{"formula": "CaLa2S4", "sg": "I-42d", "xc": "HSE06", "unit cell volume [Å³]": 653.8, "number of formula units Z": 4}
{"formula": "chalcopyrite As2SnZn", "sg": "I-42d", "xc": "PET-OMAD-S (machine-learned potential)", "unit cell volume (Z = 4) [Å³]": 401.0}
{"formula": "NbRuTaV", "sg": "P4mm", "xc": "mBEEF", "unit cell volume (Z = 1) [Å³]": 61.45}
{"formula": "C3Ca2OSr", "sg": "Pnma", "xc": "r2SCAN", "unit cell volume [Å³]": 437.6, "number of atoms in the cell": 28}
{"formula": "CdHg2STe2", "sg": "P3m1", "xc": "PET-MAD-S 1.6 (machine-learned potential)", "unit cell volume (Z = 1) [Å³]": 192.3, "volume per atom [Å³]": 32.05}
{"formula": "As3Mn2RbZn2", "sg": "P4mm", "xc": "r2SCAN+rVV10", "unit cell volume (Z = 1) [Å³]": 176.4}
{"formula": "fcc Sb", "sg": "Fm-3m", "xc": "PBE", "unit cell volume [Å³]": 111.2, "number of atoms in the cell": 4}
{"formula": "Ga4Sb2SnTe", "sg": "I-4", "xc": "r2SCAN+rVV10", "unit cell volume [Å³]": 463.4, "number of formula units Z": 2, "volume per atom [Å³]": 28.96}
{"formula": "AgCs2MnTe4", "sg": "I-4m2", "xc": "r2SCAN+rVV10", "unit cell volume [Å³]": 566.1, "number of atoms in the cell": 16}
{"formula": "Li2SnGeO4", "sg": "Cm", "xc": "SevenNet-0 (machine-learned potential)", "unit cell volume [Å³]": 203.5, "number of formula units Z": 2, "volume per atom [Å³]": 12.72}
{"formula": "AuGaTi", "sg": "F-43m", "xc": "r2SCAN", "unit cell volume (Z = 4) [Å³]": 221.3, "volume per atom [Å³]": 18.44}
{"formula": "cubic CTa", "xc": "SevenNet-l3i5 (machine-learned potential)", "unit cell volume [Å³]": 90.00, "number of formula units Z": 4, "volume per atom [Å³]": 11.25}
{"formula": "AsC2Se3Y6", "sg": "C2/m", "xc": "r2SCAN", "unit cell volume (Z = 2) [Å³]": 519.4}
{"formula": "HfMoNi6", "sg": "P-6m2", "xc": "r2SCAN+rVV10", "unit cell volume (8 atoms) [Å³]": 95.45}
{"formula": "PbRb2Se4Sn2", "sg": "C2/m", "xc": "HSE06", "unit cell volume (18 atoms) [Å³]": 599.5}
{"formula": "CdF8K5", "sg": "I-4", "xc": "r2SCAN", "unit cell volume (Z = 2) [Å³]": 445.2, "volume per atom [Å³]": 15.90}